First-principles data

Formula; Symmetry; Method; Total magnetic moment per formula unit [μB]
Cu2FeSnS4; I-42m; PBE; 0.00